DFT results

PBEsol run on calcite-type aluminium orthoborate finished: unit cell volume (hexagonal axes) = 238.3 Å³, number of atoms in the cell = 30
r2SCAN run on orthorhombic Bi3 C2 Hf4 Tl1 (space group Amm2) finished: unit-cell volume (Z = 2) = 441.8 Å³, volume per atom = 22.09 Å³